Calculations on rock-salt zinc(II) oxide (#225) with rSCAN yield a unit cell volume (Z = 4) of 77.53 Å³ and a volume per atom of 9.691 Å³.
With HSEsol, we obtain for Cu2Hf (#191) a unit cell volume (Z = 1) of 43.95 Å³.
Calculations on WTa3Se4S4 (#160) with r²SCAN+rVV10 yield a unit cell volume (hexagonal axes, 36 atoms) of 740.9 Å³.
Calculations on BiTe (bismuth monotelluride) (#166) with r²SCAN+D4 yield a unit cell volume (hexagonal axes) of 196.2 Å³ and a number of formula units Z of 3.
With r²SCAN, we obtain for Ni2Cu2Fe2Pd (#2) a unit cell volume of 83.65 Å³ and a number of formula units Z of 1.
With PBEsol, we obtain for Al2Au3La (#191) a unit cell volume of 117.7 Å³ and a number of atoms in the cell of 6.
Calculations on SrB2O4 (strontium metaborate) (#82) with r²SCAN yield a unit cell volume of 144.3 Å³, a number of atoms in the cell of 14 and a volume per atom of 10.31 Å³.
With PBEsol, we obtain for Sn3Ge3N8 (R3) a unit cell volume (hexagonal axes) of 552.8 Å³ and a number of formula units Z of 3.
With PBE, we obtain for Al2Ru3Cu (#164) a unit cell volume of 80.27 Å³, a number of atoms in the cell of 6 and a volume per atom of 13.38 Å³.
Calculations on Lu4AgLi3S8 (#164) with optPBE-vdW yield a unit cell volume (Z = 1) of 324.9 Å³.
With PBEsol, we obtain for Pb3MgS4 (#166) a unit cell volume (hexagonal axes) of 566.8 Å³ and a number of formula units Z of 3.
Calculations on schneiderhöhnite (Fe4As5O13) with r²SCAN+U yield a unit cell volume (44 atoms) of 603.2 Å³.